With r2SCAN, we obtain for LaNi5As2 [Immm] a main component V_zz of the EFG tensor at La of -4.42 ×10²¹ V/m², an asymmetry parameter of the electric field gradient at La of 0.48, a La quadrupolar coupling constant C_Q (absolute value) of 22.0 MHz, a position of the highest-frequency peak in the lanthanum NQR spectrum of 4.60 MHz, a main component V_zz of the EFG tensor at As of -5.72 ×10²¹ V/m² and an asymmetry parameter of the electric field gradient at As of 0.78.
With r2SCAN, we obtain for ordered Sr0.25Ca0.75Si [Pmm2] a shear elastic modulus of 38.3 GPa, an E-modulus of 92.7 GPa, a Poisson ratio (ν) of 0.21, a ρ_calc of 2.69 g/cm3, a hydrostatic bulk modulus of 52.8 GPa and a universal anisotropy factor A_U of 0.20.
Calculations on PdAuSb2 [P-3m1] (external pressure of 2 GPa) with PBEsol+DMFT yield a max. long-lived d moment (PM state) of 0.013 Bohr magnetons, a maximum instantaneous local moment of a d shell of 0.723 Bohr magnetons and a quasiparticle mass enhancement of 1.006.
With r²SCAN+rVV10, we obtain for 2H-TaSe2 [P63/mmc] an electron mass m* in the basal (ab) plane of 1.4 m₀ and an electron effective mass along the c axis of 10 m₀.
Calculations on Y2PtSi2 [C2/m] with HSE06 yield a calculated energy band gap of 0.00 eV.
With r2SCAN, we obtain for SrSc2O4 [C2/c] an average volume per atom of 13.4 Å^3/atom.
With r²SCAN+U+rVV10, we obtain for Na4MnCl6F [I-4m2] a hole effective mass in the ab plane of 28 m₀.
With r²SCAN+rVV10, we obtain for C18H16Cl2 [P-1] an electron occupation of the 2p subshell per carbon atom of 3.1, an electron occupation of the 1s subshell per hydrogen atom of 0.7, a DOS-weighted average of E − E_VBM over occupied H 1s states of -5.51 eV, an electron occupation of the 3p subshell per chlorine atom of 5.1 and a DOS-weighted average of E − E_VBM over occupied Cl 3p states of -3.25 eV.